DFT results

[HSE06] 4H-silicon carbide (P63mc), Sc–F complex (Sc(Si)–F(i)): (+1/0) thermodynamic transition level above the valence band edge = 0.43 eV, (+1/0) thermodynamic transition level below the conduction band edge = 2.71 eV, (0/-2) thermodynamic transition level above the valence band edge = 1.60 eV, (0/-2) thermodynamic transition level below the conduction band edge = 1.54 eV
[r2SCAN] SrMoS4 (I41/amd): average volume per atom = 29.2 Å³/atom
[HSE06 + SOC] NaBa3TaO6 (R-3c), p-type carriers (remark: The holes are so heavy that they may hop rather than move in bands, which the calculation assumes): absolute Seebeck coefficient S(T = 300 K) at doping level N = 1e+18 cm⁻³ = 760 uV/K, absolute Seebeck coefficient S(T = 300 K) at doping level N = 1e+19 cm⁻³ = 561 uV/K, absolute Seebeck coefficient S(T = 300 K) at doping level N = 1e+20 cm⁻³ = 363 uV/K, absolute Seebeck coefficient S(T = 300 K) at doping level N = 1e+21 cm⁻³ = 165 uV/K
[r2SCAN] Ag2GaBi (R-3m): ħω_p (intraband, unscreened) = 6.81 eV, minimum unscreened plasma energy over polarizations = 6.61 eV, lowest plasmon energy = 10.69 eV, plasmonic quality factor −ε1/ε2 at 633 nm = 0.88, percentage of solar radiation absorbed by an opaque slab = 27 %, light transmittance τv of a 10 nm layer = 24 %
[r²SCAN+rVV10] cubic GaN(110) on cubic CdTe(110): work of separation per unit area = 0.894 J/m2, smallest cross-interface atomic separation = 2.26 Å, interfacial dipole = 0.173 eV
[r²SCAN+rVV10] Tl3SbSe4 (I-43m) (remark: with spin-orbit coupling): E_hull (compound itself excluded from the hull) = 43 meV per atom
[r2SCAN] ZrPd3Ge2 (Pmc21): mean ε2 over 800–2500 nm (interband only, no Drude term) = 34
[r2SCAN] CrNiB3 (Cmcm): shortest B–B bond length = 1.70 Å, shortest Ni–B distance = 2.07 Å, shortest Cr–B distance = 2.27 Å
[r²SCAN+rVV10] Na2HfTe2S (C2/m): average volume per atom = 26.3 Å³/atom
[r²SCAN+rVV10] PbxGe1−xTe (x = 0.486) (Fm-3m), random mixed crystal (remark: The cell didn't keep the structure that is given, since the atoms of one kind of site moved 0.15 Å together, so its values are those of a distorted form): average Pb–Te bond length = 3.23 Å, average Ge–Te bond length = 3.10 Å
[r2SCAN] BaSrRh2In4 (Amm2): ħω_p (intraband, unscreened) = 3.93 eV, minimum unscreened plasma energy over polarizations = 2.97 eV, lowest plasmon energy = 11.05 eV, plasmonic quality factor −ε1/ε2 at 633 nm = 0.13, percentage of solar radiation absorbed by an opaque slab = 42 %, light transmittance τv of a 10 nm layer = 34 %
[r²SCAN+rVV10] FeTa2S4 (P-3m1): Ta-site Vzz = -4.01 ×10²¹ V/m², EFG asymmetry (Ta) = 0.00, absolute value of the nuclear quadrupole coupling constant of tantalum = 307 MHz, maximum tantalum nuclear quadrupole resonance (NQR) frequency = 65.8 MHz